r2SCAN+U run on Fe2MnSb2O10 (C2, monoclinic) finished: unit-cell volume = 320.4 Å³, number of atoms in the cell = 30
PET-OMat-S (machine-learned potential) run on Mg2HgSSe2 (I-4m2) finished: volume of the unit cell = 321.4 Å³, number of formula units Z = 2, volume per atom = 26.79 Å³
BLYP run on B3N2P (Imm2, orthorhombic) finished: unit cell volume (12 atoms) = 97.40 Å³, volume per atom = 8.117 Å³
PET-OMat-S (machine-learned potential) run on Al4MoTi (P2/m, monoclinic) finished: unit-cell volume = 186.6 Å³, number of formula units Z = 2
SevenNet-0 (machine-learned potential) run on InCu2LaO4 (P-3m1, trigonal) finished: volume of the unit cell = 131.7 Å³, number of formula units Z = 1
r2SCAN+rVV10 run on TlSe-type GaInTe2 finished: unit cell volume (16 atoms) = 477.0 Å³
PBEsol run on Ga2AsP (Pmc2_1, orthorhombic) finished: conventional cell volume (8 atoms) = 170.5 Å³
PBE run on willemite-II Si3N4 (I-43d) finished: cell volume V = 275.6 Å³, number of formula units Z = 4, volume per atom = 9.845 Å³
r²SCAN run on Cu2WV (P2_1/m, monoclinic) finished: unit cell volume = 1049 Å³, number of formula units Z = 20
HSE06 run on CsRb2K2H5 (C2/m) finished: cell volume = 532.4 Å³, number of formula units Z = 2
r2SCAN+rVV10 run on Ga2Ag3P3 (Cmc2_1, orthorhombic) finished: unit-cell volume = 588.8 Å³, number of formula units Z = 4, volume per atom = 18.40 Å³
PBEsol run on PbAg4SrO4 (C2, monoclinic) finished: unit cell volume (20 atoms) = 340.4 Å³